With r2SCAN, we obtain for MgZnSe2 (space group P3m1) a volume of the conventional unit cell of 97.99 Å³, a number of formula units Z of 1 and a volume per atom of 24.50 Å³. With r2SCAN+rVV10, we obtain for SrLi2Br4 (space group C2/m, monoclinic) a volume of the conventional unit cell (14 atoms) of 416.6 Å³. With PET-OMat-S (machine-learned potential), we obtain for ReCrS4 (space group P2/m, monoclinic) a volume of the conventional unit cell (Z = 1) of 96.21 Å³ and a volume per atom of 16.03 Å³. With r2SCAN+rVV10, we obtain for RuIr2O7 (space group P42/mmc) a volume of the conventional unit cell (20 atoms) of 242.2 Å³. Calculations on Al3Mg2Si5 (space group P4/mmm, tetragonal) with r2SCAN yield a volume of the conventional unit cell (10 atoms) of 157.4 Å³ and a volume per atom of 15.74 Å³. Calculations on Pt3MnSb8 (space group R-3, rhombohedral) with MACE-MPA-0 (machine-learned potential) (remark: not the ground state) yield a volume of the conventional unit cell (hexagonal axes, Z = 3) of 831.2 Å³. With PBEsol, we obtain for rutile TiO2 (space group P42/mnm, tetragonal) a volume of the conventional unit cell of 62.11 Å³, a number of atoms in the cell of 6 and a volume per atom of 10.35 Å³. With r2SCAN+rVV10, we obtain for CuVO7Se2 (space group P21/c, monoclinic) a volume of the conventional unit cell of 573.3 Å³ and a number of formula units Z of 4. Calculations on AlHf (space group P-6m2, hexagonal) with PBE yield a volume of the conventional unit cell (Z = 1) of 39.29 Å³ and a volume per atom of 19.64 Å³. Calculations on ZrTiN2Cl2 (space group Pmm2) with PBE yield a volume of the conventional unit cell of 125.5 Å³, a number of formula units Z of 1 and a volume per atom of 20.92 Å³. Calculations on HfCdN2 (space group P3m1, trigonal) with r2SCAN+D3(BJ)-ATM yield a volume of the conventional unit cell (4 atoms) of 54.19 Å³. Calculations on La2CAt2 (space group P-3m1, trigonal) with r2SCAN+D3(BJ) yield a volume of the conventional unit cell of 164.5 Å³ and a number of atoms in the cell of 5.